Calculated properties

Calculations on monoclinic Cu2SiS3 (Cc) (+3.6% shear strain between [010] and [100]) with MACE-MPA-0 (machine-learned potential) (remark: without LO-TO splitting) yield a highest Γ-point phonon frequency of 515 cm^-1.

Calculations on Ba2AsI (R-3m) with r²SCAN (remark: without LO-TO splitting) yield a highest Γ-point phonon frequency of 138 cm^-1.

With r2SCAN+rVV10, we obtain for ThHTeI (R3m) (remark: without LO-TO splitting) a highest Γ-point phonon frequency of 933 cm^-1.

Calculations on IGZO (R3m) with PBEsol (remark: without LO-TO splitting) yield a highest Γ-point phonon frequency of 626 cm^-1.